Task: estimate the r2SCAN meta-GGA result for TlPbIn6O12 (thallium lead indium oxide) in R-3.
Answer: unit cell volume (hexagonal axes, 60 atoms) 828.0 Å³

Q: What does r2SCAN meta-GGA give for Cs3Bi2Br9 in P-3m1?
A: The unit cell volume is 556.4 Å³, the number of formula units Z is 1 and the volume per atom is 39.74 Å³.

Q: What does GGA-PBE give for MgAlGe (magnesium aluminum germanide) in P4/nmm?
A: The unit cell volume (Z = 2) is 116.0 Å³.

Q: What does r2SCAN meta-GGA give for intermetallic Li2Au3 in P4_132?
A: The unit cell volume (Z = 4) is 312.4 Å³ and the volume per atom is 15.62 Å³.

Q: What does GGA-PBE give for Heusler InMgNi2?
A: The unit cell volume (16 atoms) is 241.2 Å³ and the volume per atom is 15.08 Å³.

Q: What does MACE-MPA-0 (machine-learned potential) give for As2Ga2In3P3 in Imm2?
A: The unit cell volume (20 atoms) is 509.6 Å³.

Task: estimate the GGA-PBEsol result for lead diselenide (PbSe2) in Pa-3.
Answer: unit cell volume (Z = 4) 364.6 Å³

Q: What does GGA-PBEsol give for SrCaCo4N4 (strontium calcium cobalt nitride) in I422?
A: The unit cell volume is 283.6 Å³ and the number of formula units Z is 2.